compound; space group; theory; result
TaBiPb2O6; P4/mmm, #123; SevenNet-0 (machine-learned potential); cell volume (Z = 1) 156.9 Å³
Hg2ZnO2(SeO4); P-1; r²SCAN; "cell volume 284.4 Å³; number of formula units Z 2; volume per atom 14.22 Å³"
Mo2B3; Imm2; SevenNet-l3i5 (machine-learned potential); cell volume (10 atoms) 98.98 Å³
Bi3Ca; Pm-3m, #221; LDA; "cell volume 114.9 Å³; number of formula units Z 1; volume per atom 28.73 Å³"
NbZr2ScC4; Imma, #74; r²SCAN; "cell volume 396.7 Å³; number of formula units Z 4"
LiIn2AlCl6; P-3m1; r²SCAN+rVV10; cell volume (Z = 1) 238.5 Å³
LaAu5; P6/mmm; r²SCAN+D3(BJ); "cell volume 124.6 Å³; number of formula units Z 1"
delta-molybdenum mononitride; P63mc, #186; PET-OMat-S (machine-learned potential); "cell volume 161.8 Å³; number of formula units Z 8; volume per atom 10.11 Å³"
Ga2AgPd; P4/mmm, #123; r²SCAN; "cell volume 62.79 Å³; number of atoms in the cell 4; volume per atom 15.70 Å³"
TiSi3O8; C2/m; PBEsol; "cell volume 202.9 Å³; number of formula units Z 2"
PdTeO4; C2/c, #15; r²SCAN; "cell volume 392.5 Å³; number of formula units Z 4"
beta-MoSi2; P6222; PBE; "cell volume 122.0 Å³; number of formula units Z 3"
Sr2PbO4-type cadmium stannate; -; PBE; "cell volume 185.0 Å³; number of atoms in the cell 14"
HgPdRbCsI6; I-4m2, #119; PET-OMat-S (machine-learned potential); "cell volume (20 atoms) 881.7 Å³; volume per atom 44.08 Å³"
In3AlSb2As2; Pm, #6; PBEsol; "cell volume 239.6 Å³; number of formula units Z 1"
SnGe5Si2; P3m1, #156; PBEsol; "cell volume 186.9 Å³; number of formula units Z 1; volume per atom 23.36 Å³"